When PtIrBa6 (R3, rhombohedral) is calculated with anisotropic Eliashberg theory in r²SCAN, the superconducting transition temperature from anisotropic Eliashberg theory with the r2SCAN functional is 0.0 K.

When a SnSe2 (0001) [P-3m1]/Ta3N5 (001) [Cmcm] stack is calculated with r²SCAN+rVV10, the separation work is 0.580 J m-2, the smallest cross-interface atomic separation is 2.83 Å and the interface dipole (ID) is 0.470 eV.